1. RbNaPaS3 in P21/m: r2SCAN+rVV10 n(Rb 4p) per atom summed over filled states 6.0, occupied Rb 4p band centre relative to the VBM -11.89 eV, n(Pa 6d) per atom summed over filled states 2.4, n(Pa 5f) per atom summed over filled states 1.8, occupied Pa 5f band centre relative to the VBM -1.29 eV, n(S 3p) per atom summed over filled states 4.8
2. Sc3Si5 on Cd2SeTe(110): r2SCAN with HSE06 band edges (remark: this method failed a lab check: a barrier's change between two contacts on one III–V crystal; this method failed a lab check: a barrier's change between two nitrides or other such compounds on Si or Ge) n-type Schottky barrier height -0.11 eV, p-type Schottky barrier height 1.21 eV
3. N24Si76 glass (2.463 g/cc): r2SCAN+rVV10 (remark: a learned potential made the glass; this method failed its lab check; its conductivities tend to be low) κ_AF(100 K) 0.433 W m⁻¹ K⁻¹, κ_AF(150 K) 0.603 W m⁻¹ K⁻¹, κ_AF(200 K) 0.707 W m⁻¹ K⁻¹, κ_AF(250 K) 0.772 W m⁻¹ K⁻¹, κ_AF(400 K) 0.863 W m⁻¹ K⁻¹, κ_AF(500 K) 0.889 W m⁻¹ K⁻¹
4. Ti4CaS8 in R-3m: HSE06 theoretical energy gap for one spin direction 1.04 eV
5. C12H16Cd5Cl2N28O2 in P-1: r2SCAN+rVV10 electron effective mass for density of states calculations 3.3 m₀, effective conduction band density of states (300 K) 1.5e+20 per cm³, energy separation between the two lowest conduction bands 0.30 eV, hole density-of-states effective mass 23 m₀, effective DOS N_v (T = 300 K) 2.8e+21 per cm³, splitting of the top two valence bands 0.00 eV
6. Sn2Ag7Mg2Sb in Cmmm: r2SCAN principal component of the electric field gradient at the magnesium site 0.88 ×10²¹ V/m², Mg quadrupolar asymmetry parameter η_Q 0.35, magnitude of the Mg quadrupole coupling constant 4.22 MHz, Mg NQR frequency ν_NQR (highest line) 1.24 MHz, principal component of the electric field gradient at the tin site 5.83 ×10²¹ V/m², Sn quadrupolar asymmetry parameter η_Q 0.75
7. CrSrBaO4 in P2_1/m, (110) facet, thickness t = 8.0 Å: HSE06 magnetic moment 0.3 μB per atom
8. TlBi3O4Cl2 in Amm2: r2SCAN+rVV10 m*_h,a 1.2 m₀, m_h* along b 2.1 m₀, hole effective mass along the c axis 15 m₀
9. Mg2CoNi2Zn5 in P4/mbm: r2SCAN volume per atom 14 Å^3/atom
10. Au2Sr2Ge3 in Cmcm: r2SCAN plasma frequency 3.44 eV, v_F,rms 6.16 ×10⁵ m/s, figure of merit ρ_0λ 26.8 ×10⁻¹⁶ Ω m², minimum unscreened plasma frequency 2.64 eV, largest intraband plasma frequency 4.40 eV, best-axis ρλ 16.5 ×10⁻¹⁶ Ω m²
11. Be2ScSbO6 in R-3: r2SCAN fraction of the positive contribution to thermal expansion canceled by modes with negative Grüneisen parameters at 300 K (r2SCAN) 2 %, fully quasi-harmonic mean linear thermal expansivity at T = 300 K computed with r2SCAN 3.7 ppm/°C
12. Ru2FeW in P4/mmm: r2SCAN N(E_F) 0.68 per eV per atom